r2SCAN gives ScCo2BC (space group Cmcm) a principal EFG component Vzz at the C site of -1.95 ×10²¹ V/m² and an asymmetry parameter η of the C EFG tensor of 0.69.